ordered Ba0.5Ca0.5Be2As2 (P-3m1); r2SCAN+rVV10; density 4.50 g/cm^3; decomposition energy (negative if stable) 63 meV per atom; cohesive energy Ec 3.94 eV per atom
Mn3CoNi2Sb3 (P3m1); r2SCAN; density 7.73 g/cm^3; decomposition energy (negative if stable) 18 meV per atom; cohesive energy Ec 3.78 eV per atom; density of states at the Fermi energy 0.43 per eV per atom
LiNi3FeO5 (Cm); r2SCAN+U; density 5.83 g/cm^3
Th2Pt3Si (P4/nmm), without spin polarization; r2SCAN; density 14.22 g/cm^3; cohesive energy Ec 6.69 eV per atom; density of states at the Fermi energy 0.799 per eV per atom
SrFe2Si2 (I4/mmm); PBE; density 4.94 g/cm^3; cohesive energy Ec 4.48 eV per atom; density of states at the Fermi energy 0.62 per eV per atom
spinel Sn2GeN4; r2SCAN; density 7.22 g/cm^3; decomposition energy (negative if stable) 171 meV per atom; cohesive energy Ec 4.11 eV per atom
La2YP2 (I4mm); r2SCAN; density 4.77 g/cm^3; decomposition energy (negative if stable) 95 meV per atom; cohesive energy Ec 5.13 eV per atom; density of states at the Fermi energy 0.55 per eV per atom
NaPbSbS3 (Cm); r2SCAN+rVV10; density 5.15 g/cm^3; decomposition energy (negative if stable) 29 meV per atom; cohesive energy Ec 3.45 eV per atom
copper mercury iodide (P-42m); r2SCAN+rVV10; density 6.11 g/cm^3; decomposition energy (negative if stable) 10 meV per atom; cohesive energy Ec 2.36 eV per atom; vs lab value: Cu2HgI4 (β, cubic): density 6.102 g/cm³
CsFeO2 (Ima2); r2SCAN+U; density 4.87 g/cm^3; decomposition energy (negative if stable) 7 meV per atom
LiY2Si2 (P4/mbm); r2SCAN; density 3.71 g/cm^3; decomposition energy (negative if stable) 55 meV per atom; cohesive energy Ec 4.54 eV per atom; density of states at the Fermi energy 0.58 per eV per atom
beta-tin monoselenide; vdW-DF-cx; density 6.35 g/cm^3; decomposition energy (negative if stable) 7 meV per atom; vs lab value: SnSe (Pnma): density 6.18 g/cm³ (theoretical (fully dense) density)
NiTeO3·H2O (P2_1); r2SCAN+U; density 4.27 g/cm^3; decomposition energy (negative if stable) 14 meV per atom
KLi2Br3 (Cmc2_1); r2SCAN; density 2.65 g/cm^3; decomposition energy (negative if stable) 26 meV per atom; cohesive energy Ec 3.13 eV per atom
ScZrNi (Fmmm); PBE; density 5.80 g/cm^3; cohesive energy Ec 5.33 eV per atom; density of states at the Fermi energy 1.25 per eV per atom
CuSi2N3 (Imm2); r2SCAN; density 4.60 g/cm^3; decomposition energy (negative if stable) 148 meV per atom; cohesive energy Ec 5.45 eV per atom